FeLiGe₂O₆ in C2/c by r2SCAN+U → density 4.63 g/cm³, energy above competing phases 12 meV/atom
PdTe2 in P-3m1, -2.4% biaxial strain in the (0001) plane by PBE → lowest optical phonon at the zone centre (negative if imaginary) 81.84 cm⁻¹